Crystal & Symmetry & Theory & Result \\
\hline
Pr2NiO4 & Cmce & r²SCAN+U & volume of the conventional unit cell (Z = 4) 374.1 Å³ \\
Nb5As4 & I4/m & r2SCAN & cell volume (Z = 2) 340.2 Å³; volume per atom 18.90 Å³ \\
SrCa2LaSe4 & P2/m & r²SCAN+rVV10 & unit cell volume (8 atoms) 218.7 Å³ \\
InGa₂P₃ & Imm2 & GFN1-xTB (tight binding) & unit cell volume (Z = 2) 280.6 Å³; volume per atom 23.39 Å³ \\